First-principles data

r²SCAN gives AgTiO(AsO4) (C2/c) a K/G of 2.48, a v_l of 5.67 km/s, a transverse elastic wave velocity v_t of 2.90 km/s, a mean sound speed of 3.25 km/s, a Debye temperature of 419 K and a minimum phonon thermal conductivity of 1.2 W/(m K).
r²SCAN gives Ni5Rh3 (I-4m2) (remark: metallic, and in good metals electrons carry most of the heat) a K/G of 2.15, a v_l of 5.95 km/s, a transverse elastic wave velocity v_t of 3.19 km/s, a mean sound speed of 3.56 km/s, a Debye temperature of 462 K and a minimum phonon thermal conductivity of 1.3 W/(m K).
r²SCAN predicts that CrPdP (P-62m) (remark: metallic, and in good metals electrons carry most of the heat) has a K/G of 2.71, a v_l of 5.53 km/s, a transverse elastic wave velocity v_t of 2.75 km/s, a mean sound speed of 3.08 km/s, a Debye temperature of 379 K and a minimum phonon thermal conductivity of 1.0 W/(m K).
r2SCAN+U predicts that LiFeP3O9 (P212121) has a K/G of 1.93, a v_l of 6.44 km/s, a transverse elastic wave velocity v_t of 3.57 km/s, a mean sound speed of 3.97 km/s, a Debye temperature of 527 K and a minimum phonon thermal conductivity of 1.5 W/(m K).
r²SCAN gives Mg14SnSb (P-6m2) (remark: metallic, and in good metals electrons carry most of the heat) a K/G of 2.21, a v_l of 5.09 km/s, a transverse elastic wave velocity v_t of 2.70 km/s, a mean sound speed of 3.02 km/s, a Debye temperature of 318 K and a minimum phonon thermal conductivity of 0.73 W/(m K).
r²SCAN predicts that Sc2Pd (Fd-3m) (remark: metallic, and in good metals electrons carry most of the heat) has a K/G of 2.83, a v_l of 5.08 km/s, a transverse elastic wave velocity v_t of 2.49 km/s, a mean sound speed of 2.80 km/s, a Debye temperature of 306 K and a minimum phonon thermal conductivity of 0.76 W/(m K).
r²SCAN gives HfTi4Sn (P6/mmm) (remark: metallic, and in good metals electrons carry most of the heat) a K/G of 1.72, a v_l of 5.15 km/s, a transverse elastic wave velocity v_t of 2.94 km/s, a mean sound speed of 3.27 km/s, a Debye temperature of 368 K and a minimum phonon thermal conductivity of 0.87 W/(m K).
r2SCAN+rVV10 predicts that AgCoTe4 (C2/m) (remark: metallic, and in good metals electrons carry most of the heat) has a K/G of 1.79, a v_l of 3.36 km/s, a transverse elastic wave velocity v_t of 1.90 km/s, a mean sound speed of 2.12 km/s, a Debye temperature of 216 K and a minimum phonon thermal conductivity of 0.47 W/(m K).
r²SCAN gives Ba3Ca2Si2N6 (C2/c) a K/G of 2.35, a v_l of 5.28 km/s, a transverse elastic wave velocity v_t of 2.75 km/s, a mean sound speed of 3.08 km/s, a Debye temperature of 355 K and a minimum phonon thermal conductivity of 0.90 W/(m K).
r2SCAN+rVV10 predicts that C10H6N4O5Zn (P-1) has a K/G of 2.18, a v_l of 4.98 km/s, a transverse elastic wave velocity v_t of 2.65 km/s, a mean sound speed of 2.97 km/s, a Debye temperature of 422 K and a minimum phonon thermal conductivity of 1.3 W/(m K).
r²SCAN gives Zr5PdIn4 (P4/mmm) (remark: metallic, and in good metals electrons carry most of the heat) a K/G of 2.10, a v_l of 4.65 km/s, a transverse elastic wave velocity v_t of 2.51 km/s, a mean sound speed of 2.80 km/s, a Debye temperature of 301 K and a minimum phonon thermal conductivity of 0.70 W/(m K).
r²SCAN gives SrAg6Ga4 (P-6m2) (remark: metallic, and in good metals electrons carry most of the heat) a K/G of 3.43, a v_l of 3.67 km/s, a transverse elastic wave velocity v_t of 1.68 km/s, a mean sound speed of 1.89 km/s, a Debye temperature of 211 K and a minimum phonon thermal conductivity of 0.55 W/(m K).
r²SCAN predicts that Ca2Au3Al2 (Cmcm) (remark: metallic, and in good metals electrons carry most of the heat) has a K/G of 3.57, a v_l of 3.69 km/s, a transverse elastic wave velocity v_t of 1.67 km/s, a mean sound speed of 1.88 km/s, a Debye temperature of 202 K and a minimum phonon thermal conductivity of 0.51 W/(m K).
r²SCAN gives ZrCo2RuB (P4/mmm) (remark: metallic, and in good metals electrons carry most of the heat) a K/G of 1.83, a v_l of 6.43 km/s, a transverse elastic wave velocity v_t of 3.62 km/s, a mean sound speed of 4.02 km/s, a Debye temperature of 518 K and a minimum phonon thermal conductivity of 1.4 W/(m K).
r²SCAN gives Ca3Au2Ga7 (R-3m) (remark: metallic, and in good metals electrons carry most of the heat) a K/G of 1.99, a v_l of 4.04 km/s, a transverse elastic wave velocity v_t of 2.21 km/s, a mean sound speed of 2.47 km/s, a Debye temperature of 272 K and a minimum phonon thermal conductivity of 0.65 W/(m K).
r2SCAN+rVV10 predicts that C8H8O14P2Sn4 (P21/c) has a K/G of 1.43, a v_l of 3.53 km/s, a transverse elastic wave velocity v_t of 2.12 km/s, a mean sound speed of 2.35 km/s, a Debye temperature of 304 K and a minimum phonon thermal conductivity of 0.82 W/(m K).
r2SCAN+rVV10 gives SbAsTeSe2 (R3m) a K/G of 1.55, a v_l of 3.36 km/s, a transverse elastic wave velocity v_t of 1.98 km/s, a mean sound speed of 2.20 km/s, a Debye temperature of 218 K and a minimum phonon thermal conductivity of 0.46 W/(m K).
r²SCAN gives SrIr2Si2 (Fddd) (remark: metallic, and in good metals electrons carry most of the heat) a K/G of 2.19, a v_l of 4.82 km/s, a transverse elastic wave velocity v_t of 2.57 km/s, a mean sound speed of 2.87 km/s, a Debye temperature of 319 K and a minimum phonon thermal conductivity of 0.77 W/(m K).
r2SCAN+U predicts that Mg2CrO2(BO3) (Pbam) has a K/G of 1.77, a v_l of 9.01 km/s, a transverse elastic wave velocity v_t of 5.12 km/s, a mean sound speed of 5.69 km/s, a Debye temperature of 804 K and a minimum phonon thermal conductivity of 2.4 W/(m K).
r²SCAN predicts that α-Nd2S3 has a K/G of 2.06, a v_l of 4.96 km/s, a transverse elastic wave velocity v_t of 2.69 km/s, a mean sound speed of 3.01 km/s, a Debye temperature of 311 K and a minimum phonon thermal conductivity of 0.69 W/(m K). As measured, Nd2S3 (Pnma) has a Debye temperature of 387 K (α, calorimetric, Debye fit to data above 150 K).
r2SCAN+U predicts that Sr3MnSi2O8 (P-3m1) has a K/G of 1.91, a v_l of 6.33 km/s, a transverse elastic wave velocity v_t of 3.52 km/s, a mean sound speed of 3.92 km/s, a Debye temperature of 494 K and a minimum phonon thermal conductivity of 1.3 W/(m K).
r²SCAN predicts that HfZr2Ir2CuAl3 (Amm2) (remark: metallic, and in good metals electrons carry most of the heat) has a K/G of 2.17, a v_l of 5.23 km/s, a transverse elastic wave velocity v_t of 2.79 km/s, a mean sound speed of 3.12 km/s, a Debye temperature of 361 K and a minimum phonon thermal conductivity of 0.91 W/(m K).
r²SCAN gives V-phase Nb4Ni4Si7 (remark: metallic, and in good metals electrons carry most of the heat) a K/G of 1.77, a v_l of 7.38 km/s, a transverse elastic wave velocity v_t of 4.19 km/s, a mean sound speed of 4.65 km/s, a Debye temperature of 588 K and a minimum phonon thermal conductivity of 1.6 W/(m K).
r2SCAN+U predicts that Sr4LaMn5O15 (C2/m) has a K/G of 1.50, a v_l of 7.61 km/s, a transverse elastic wave velocity v_t of 4.52 km/s, a mean sound speed of 5.00 km/s, a Debye temperature of 666 K and a minimum phonon thermal conductivity of 1.9 W/(m K).